Computed values

At the r2SCAN meta-GGA level, triclinic YbNaP2S6 in P-1 shows a unit cell volume of 452.0 Å³ and a number of formula units Z of 2.
At the GGA-PBE level, cubic cadmium telluride shows a conventional cell volume (8 atoms) of 290.0 Å³.
At the HSE06 hybrid DFT level, tetragonal Zr2CuSb3 in P-4m2 shows a unit cell volume (Z = 1) of 131.7 Å³ and a volume per atom of 21.95 Å³.
According to r2SCAN meta-GGA, CrB-type AlHf has a unit cell volume (Z = 4) of 149.8 Å³ and a volume per atom of 18.72 Å³.
According to r²SCAN+rVV10, monoclinic Al16Zn8MnW6V in P2/m has a volume of the conventional unit cell of 461.4 Å³ and a number of formula units Z of 1.
At the GGA-PBEsol level, Zn4SeO3 in P-43m shows a unit cell volume (8 atoms) of 112.2 Å³.
According to GGA-PBEsol, tetragonal SeO2Br2 in P4/mmm has a conventional cell volume (5 atoms) of 107.5 Å³.
At the PET-MAD-S 1.6 (machine-learned potential) level, Si3Ge2C3 in Cmm2 shows a unit cell volume of 213.2 Å³ and a number of formula units Z of 2.
At the GGA-PBEsol level, Zn3CdSe4 in Amm2 shows a cell volume (16 atoms) of 399.8 Å³ and a volume per atom of 24.99 Å³.
According to r²SCAN+rVV10, Ac2O3 in Pnma has a unit cell volume of 351.6 Å³, a number of atoms in the cell of 20 and a volume per atom of 17.58 Å³.
According to PET-OMat-S (machine-learned potential), tetragonal Zn4Ag5Ta in P4/mmm has a unit-cell volume (Z = 1) of 164.6 Å³.
According to r²SCAN+SOC, orthorhombic TiHf3CN3 in Immm has a cell volume (Z = 2) of 181.5 Å³.